r2SCAN+DMFT at 600 K with a fixed double counting, paramagnetic, with an assumed rate for phonons run on Fe13Pt3 (No. 221), double counting: fixed, bands: r2scan, kelvin: 600 finished: electrical resistivity at 600 K from dynamical mean-field theory = 79 μΩ·cm, paramagnetic-state thermoelectric power at 600 K from dynamical mean-field theory = -1 uV/K